DFT results

formula & space group & method & μ$_{orb}$ of Co (spins ∥ c) [μ_B] & μ$_{orb}$ of Rh (spins ∥ c) [μ_B] & Co orbital moment for magnetization along the a axis [μ_B] \\
\hline
MgHfCoRh & P4mm & r2SCAN+SOC & 0.044 & 0.000 & 0.039 \\